First-principles data

Formula, Case, Theory, Average volume per atom [Å³ per atom]
corundum Ir2O3, spin-unpolarized, r2SCAN meta-GGA, 11.0